At the r2SCAN level, ZnTaNbO<sub>6</sub> (P2<sub>1</sub>2<sub>1</sub>2) (at 600 K) shows a median mean free path of heat carriers of 10 nm, a median group velocity v<sub>g</sub> of the heat carriers of 2.7 km/s and a median relaxation time of heat-carrying phonons of 3.3 ps.
According to r2SCAN, Cu<sub>2</sub>ZnSiTeS<sub>3</sub> (Cm) (at 300 K) has a median mean free path of heat carriers of 140 nm, a median group velocity v<sub>g</sub> of the heat carriers of 2.7 km/s and a median relaxation time of heat-carrying phonons of 48 ps.
According to r2SCAN, Pr3Si2S8I (C2/c) (at 300 K) has a median mean free path of heat carriers of 22 nm, a median group velocity v<sub>g</sub> of the heat carriers of 2.2 km/s and a median relaxation time of heat-carrying phonons of 10 ps.
According to r2SCAN, double perovskite Ba<sub>2</sub>ScNbO<sub>6</sub> (at 300 K) has a median mean free path of heat carriers of 15 nm, a median group velocity v<sub>g</sub> of the heat carriers of 3.4 km/s and a median relaxation time of heat-carrying phonons of 6.2 ps.
At the r2SCAN level, Yb<sub>2</sub>O<sub>2</sub>(CN<sub>2</sub>) (P-3m1) (at 300 K) shows a median mean free path of heat carriers of 30 nm, a median group velocity v<sub>g</sub> of the heat carriers of 2.6 km/s and a median relaxation time of heat-carrying phonons of 12 ps.
According to r2SCAN+rVV10, 1T-tin diselenide (at 300 K) has a median mean free path of heat carriers of 31 nm, a median group velocity v<sub>g</sub> of the heat carriers of 2.3 km/s and a median relaxation time of heat-carrying phonons of 11 ps.
At the r2SCAN+U level, NiMnF<sub>6</sub> (R-3) (at 300 K) shows a median mean free path of heat carriers of 30 nm, a median group velocity v<sub>g</sub> of the heat carriers of 3.3 km/s and a median relaxation time of heat-carrying phonons of 8.9 ps.
At the r2SCAN+rVV10 level, Ca3AsBr3 (Pm-3m, cubic) (at 300 K) shows a median mean free path of heat carriers of 5.9 nm, a median group velocity v<sub>g</sub> of the heat carriers of 2.1 km/s and a median relaxation time of heat-carrying phonons of 2.8 ps.
At the r2SCAN level, CoAuS<sub>2</sub> (R-3m) (at 300 K) shows a median mean free path of heat carriers of 85 nm, a median group velocity v<sub>g</sub> of the heat carriers of 3.2 km/s and a median relaxation time of heat-carrying phonons of 24 ps.
At the r2SCAN level, MgPdPt<sub>2</sub>O<sub>6</sub> (Cmmm) (at 600 K) shows a median mean free path of heat carriers of 46 nm, a median group velocity v<sub>g</sub> of the heat carriers of 3.2 km/s and a median relaxation time of heat-carrying phonons of 12 ps.
According to r2SCAN, stillwellite-type barium borophosphate (at 600 K) has a median mean free path of heat carriers of 2.8 nm, a median group velocity v<sub>g</sub> of the heat carriers of 3.0 km/s and a median relaxation time of heat-carrying phonons of 1.4 ps.
According to r2SCAN, Mg<sub>3</sub>SeS<sub>2</sub> (Cc) (at 600 K) has a median mean free path of heat carriers of 45 nm, a median group velocity v<sub>g</sub> of the heat carriers of 3.0 km/s and a median relaxation time of heat-carrying phonons of 14 ps.
According to r2SCAN, Ca<sub>4</sub>GeSi (R-3m) (at 600 K) has a median mean free path of heat carriers of 10 nm, a median group velocity v<sub>g</sub> of the heat carriers of 3.1 km/s and a median relaxation time of heat-carrying phonons of 3.3 ps.
At the r2SCAN+rVV10 level, Zn<sub>3</sub>In<sub>2</sub>F<sub>8</sub> (C2/m) (at 300 K) shows a median mean free path of heat carriers of 22 nm, a median group velocity v<sub>g</sub> of the heat carriers of 1.7 km/s and a median relaxation time of heat-carrying phonons of 12 ps.
According to r2SCAN, scheelite-type zirconium silicate (at 300 K) has a median mean free path of heat carriers of 53 nm, a median group velocity v<sub>g</sub> of the heat carriers of 4.4 km/s and a median relaxation time of heat-carrying phonons of 10 ps.
At the r2SCAN level, Ba<sub>3</sub>Ge<sub>6</sub>O<sub>9</sub>N<sub>4</sub> (P3) (at 300 K) shows a median mean free path of heat carriers of 28 nm, a median group velocity v<sub>g</sub> of the heat carriers of 2.4 km/s and a median relaxation time of heat-carrying phonons of 9.6 ps.
At the r2SCAN+rVV10 level, WMoSe<sub>4</sub> (P-6m2) (at 600 K) shows a median mean free path of heat carriers of 62 nm, a median group velocity v<sub>g</sub> of the heat carriers of 2.7 km/s and a median relaxation time of heat-carrying phonons of 19 ps.
At the r2SCAN level, calcite-type gallium borate (at 300 K) shows a median mean free path of heat carriers of 39 nm, a median group velocity v<sub>g</sub> of the heat carriers of 4.4 km/s and a median relaxation time of heat-carrying phonons of 8.4 ps.
According to r2SCAN+U, MgMnO(PO<sub>4</sub>) (Cc) (at 300 K) has a median mean free path of heat carriers of 15 nm, a median group velocity v<sub>g</sub> of the heat carriers of 3.4 km/s and a median relaxation time of heat-carrying phonons of 3.7 ps.
According to r2SCAN+rVV10, spinel Y<sub>2</sub>ZnSe<sub>4</sub> (at 300 K) has a median mean free path of heat carriers of 74 nm, a median group velocity v<sub>g</sub> of the heat carriers of 2.1 km/s and a median relaxation time of heat-carrying phonons of 31 ps.
At the r2SCAN level, MgZnS<sub>2</sub> (I-42d) (at 600 K) shows a median mean free path of heat carriers of 92 nm, a median group velocity v<sub>g</sub> of the heat carriers of 3.0 km/s and a median relaxation time of heat-carrying phonons of 24 ps.
At the r2SCAN+U level, LaMn2O5 (Pbam) (at 300 K) shows a median mean free path of heat carriers of 100 nm, a median group velocity v<sub>g</sub> of the heat carriers of 3.3 km/s and a median relaxation time of heat-carrying phonons of 22 ps.
At the r2SCAN level, half-Heusler NbRuSb (F-43m) (at 300 K) shows a median mean free path of heat carriers of 68 nm, a median group velocity v<sub>g</sub> of the heat carriers of 2.8 km/s and a median relaxation time of heat-carrying phonons of 18 ps.
At the r2SCAN+U level, TmCoO3 (Pnma, #62) (at 300 K) shows a median mean free path of heat carriers of 80 nm, a median group velocity v<sub>g</sub> of the heat carriers of 3.1 km/s and a median relaxation time of heat-carrying phonons of 21 ps.